B1 O4 Sb1 (I4_1/amd, tetragonal) by r²SCAN => dE_g/dP 61.6 meV/GPa, calculated band gap volume deformation potential -14.3 eV, calculated direct-gap volume deformation potential aV -13.9 eV, bulk modulus of elasticity 233 GPa